rhombohedral ordered Mg0.5Zn0.5Te0.5Se0.5 (R3m) was studied in HSE06, where its computed band-gap energy equals 2.54 eV.
rock-salt strontia was studied in r2SCAN0, where its computed band-gap energy equals 5.81 eV. Experimentally, it has a band gap of 5.8 eV.
MgCd2Zn4Te7 (R3m) (at 4 GPa) was studied in PBEsol, where its computed band-gap energy equals 1.04 eV.
Within HSE06, monoclinic TaLi5O5 (C2/c) is found to have a computed band-gap energy of 5.50 eV.